We ran r2SCAN on the Sr-Pt-Al compound Sr<sub>2</sub>Pt<sub>2</sub>Al<sub>3</sub> in No. 12 and found that its formation energy per atom is -0.89 eV per atom.

We ran SevenNet-l3i5 (machine-learned potential) on Lu3NbO7 in Cmcm (remark: without LO-TO splitting) and found that its highest phonon wavenumber at q = 0 (without LO–TO splitting) is 897 1/cm.

We ran r2SCAN on the Zr-Cu-Zn compound ZrCuZn in No. 194 and found that its real permittivity ε′ at 633 nm is -9.2 and its imaginary relative permittivity (2nk) at 633 nm is 36.

When V<sub>4</sub>SbSe<sub>8</sub> in No. 119 is calculated with r2SCAN, the density of states at the Fermi level is 0.27 per eV per atom.